{"compound": "Fr2Te", "space_group": "Fm-3m", "method": "r²SCAN+rVV10", "bulk over shear modulus": 3.32, "longitudinal sound speed [km/s]": 1.77, "transverse sound speed [km/s]": 0.82, "mean sound speed [km/s]": 0.92, "Debye temperature [K]": 70, "minimum lattice thermal conductivity [W/(m K)]": 0.12}
{"compound": "Au3Ga2Bi", "space_group": "Pmmn", "method": "r2SCAN meta-GGA", "remark": "metallic, and in good metals electrons carry most of the heat", "bulk over shear modulus": 3.32, "longitudinal sound speed [km/s]": 3.06, "transverse sound speed [km/s]": 1.42, "mean sound speed [km/s]": 1.60, "Debye temperature [K]": 173, "minimum lattice thermal conductivity [W/(m K)]": 0.43}
{"compound": "VGa3", "space_group": "I4/mmm", "method": "r2SCAN meta-GGA", "remark": "metallic, and in good metals electrons carry most of the heat", "bulk over shear modulus": 1.42, "longitudinal sound speed [km/s]": 5.80, "transverse sound speed [km/s]": 3.50, "mean sound speed [km/s]": 3.87, "Debye temperature [K]": 473, "minimum lattice thermal conductivity [W/(m K)]": 1.2}